First-principles data

crystal & space group & method & result \\
\hline
AlGa$_5$Sb$_6$ & C222, no. 21 & PET-OMat-S (machine-learned potential) & unit-cell volume 721.3 Å³; number of atoms in the cell 24 \\
HgI$_4$Zr & C2/c, no. 15 & r2SCAN+rVV10 & unit-cell volume 1032 Å³; number of formula units Z 4; volume per atom 42.98 Å³ \\